{"formula": "AgFeBr4", "sg": "#112", "xc": "r²SCAN+U+rVV10", "cell volume V (12 atoms) [Å³]": 377.9}
{"formula": "Cr3Si-type Nb3Os", "xc": "SevenNet-l3i5 (machine-learned potential)", "cell volume V [Å³]": 138.9, "number of atoms in the cell": 8}
{"formula": "SrCaMg8Ge6", "sg": "#139", "xc": "PET-OMAD-S (machine-learned potential)", "cell volume V [Å³]": 704.3, "number of formula units Z": 2}
{"formula": "Sr2Na4Se3S", "sg": "Cm", "xc": "SevenNet-0 (machine-learned potential)", "cell volume V [Å³]": 550.4, "number of formula units Z": 2}
{"formula": "Yb(OH)2Cl", "sg": "#62", "xc": "r²SCAN+rVV10", "cell volume V [Å³]": 271.0, "number of formula units Z": 4}
{"formula": "AuAl", "sg": "#11", "xc": "r2SCAN", "cell volume V [Å³]": 136.7, "number of formula units Z": 4}
{"formula": "ordered Sc0.6In0.2Al0.2N", "sg": "#44", "xc": "PET-OMat-S (machine-learned potential)", "cell volume V (20 atoms) [Å³]": 225.3}
{"formula": "InTi7Si8O28", "sg": "#5", "xc": "r²SCAN+U", "cell volume V [Å³]": 983.0, "number of formula units Z": 2}
{"formula": "rock-salt lead(II) selenide", "sg": "#225", "xc": "GFN1-xTB (tight binding)", "cell volume V [Å³]": 207.8, "number of atoms in the cell": 8}
{"formula": "Ti4AlSn", "sg": "#187", "xc": "vdW-DF3-opt1", "cell volume V [Å³]": 102.4, "number of formula units Z": 1, "volume per atom [Å³]": 17.06}
{"formula": "K2Li4BiAs", "sg": "#25", "xc": "PET-MAD-S 1.6 (machine-learned potential)", "cell volume V (8 atoms) [Å³]": 206.1, "volume per atom [Å³]": 25.77}
{"formula": "SnS2", "sg": "P21/c", "xc": "r2SCAN", "cell volume V (Z = 12) [Å³]": 1051}
{"formula": "Mg4ZrTi3O12", "sg": "P-1", "xc": "r2SCAN", "cell volume V (20 atoms) [Å³]": 204.7}
{"formula": "ordered Sn0.5Si0.125Ge0.375", "sg": "#8", "xc": "PBEsol", "cell volume V (16 atoms) [Å³]": 449.7}
{"formula": "MgRuAl", "sg": "#38", "xc": "HISS", "cell volume V [Å³]": 175.2, "number of atoms in the cell": 12, "volume per atom [Å³]": 14.60}
{"formula": "ThSi2-type uranium disilicide", "xc": "B3LYP", "cell volume V [Å³]": 239.6, "number of formula units Z": 4, "volume per atom [Å³]": 19.97}
{"formula": "BaLa2Se4", "sg": "#63", "xc": "r²SCAN+rVV10", "cell volume V (Z = 4) [Å³]": 908.0}
{"formula": "Na2CdSnS4", "sg": "#5", "xc": "SCAN", "cell volume V (16 atoms) [Å³]": 422.4}
{"formula": "MgCdSe2", "sg": "#123", "xc": "HISS", "cell volume V [Å³]": 86.84, "number of formula units Z": 1}
{"formula": "AlAsO4 (aluminium arsenate)", "sg": "#141", "xc": "PBEsol", "cell volume V (Z = 4) [Å³]": 236.8, "volume per atom [Å³]": 9.869}
{"formula": "AlAg3", "sg": "#221", "xc": "PET-OMat-S (machine-learned potential)", "cell volume V [Å³]": 68.54, "number of formula units Z": 1}
{"formula": "Ag2NbO3", "sg": "P-3", "xc": "r2SCAN", "cell volume V (24 atoms) [Å³]": 345.6}
{"formula": "ordered Hg0.125Mg0.875Te", "sg": "#6", "xc": "RPBE", "cell volume V [Å³]": 582.1, "number of atoms in the cell": 16}
{"formula": "Cu5InTe", "sg": "#123", "xc": "MACE-MPA-0 (machine-learned potential)", "cell volume V [Å³]": 114.1, "number of formula units Z": 1}
{"formula": "Rb2PtSb2", "sg": "Cmcm", "xc": "PBE", "cell volume V (Z = 4) [Å³]": 748.8}
{"formula": "LiCr(BF4)F2", "sg": "#2", "xc": "r²SCAN+U", "cell volume V (Z = 2) [Å³]": 249.3}
{"formula": "Ba2Pd6Si", "sg": "#164", "xc": "r2SCAN", "cell volume V (Z = 1) [Å³]": 180.5, "volume per atom [Å³]": 20.06}
{"formula": "Mg3AuAl3Si2", "sg": "#189", "xc": "rVV10", "cell volume V [Å³]": 162.5, "number of atoms in the cell": 9}
{"formula": "Cr2F5 (dichromium pentafluoride)", "sg": "#15", "xc": "PBEsol", "cell volume V [Å³]": 351.5, "number of atoms in the cell": 28}
{"formula": "MgSc2F8", "sg": "#12", "xc": "r2SCAN", "cell volume V [Å³]": 258.9, "number of atoms in the cell": 22}
{"formula": "ordered Rb0.5K0.5H", "sg": "#160", "xc": "MS2", "cell volume V (hexagonal axes, 12 atoms) [Å³]": 292.7}
{"formula": "Re2GaAlGe2", "sg": "P4/nmm", "xc": "r2SCAN", "cell volume V [Å³]": 172.3, "number of formula units Z": 2}